Calculated properties

Calculations on p-type carriers in chalcopyrite AgGaS2 (I-42d) with PBEsol on HSE06 bands with spin–orbit coupling (remark: The power factor isn't converged with the carriers' mesh of wavevectors) yield an a-axis conductivity mass at room temperature of 1.3 m_e and a conductivity effective mass along the c axis at room temperature of 0.71 m_e.